Calculated properties

We ran r²SCAN on Sc₂Zn₂In [Cmmm] and found that its formation energy relative to the convex hull is 13 meV per atom, its cohesive energy is 3.13 eV atom⁻¹, its density of states at the Fermi level is 0.75 per eV per atom, its band-structure Sommerfeld coefficient γ_band is 8.85 mJ/(mol K²) and its ρ is 5.80 g/cm3. When TaNb₂Ru [F4̄3m] is calculated with r²SCAN, the formation energy relative to the convex hull is 18 meV per atom, the cohesive energy is 7.04 eV atom⁻¹, the density of states at the Fermi level is 0.59 per eV per atom, the band-structure Sommerfeld coefficient γ_band is 5.56 mJ/(mol K²), the ρ is 11.7 g/cm3 and the formation energy with SOC is -0.266 eV atom⁻¹.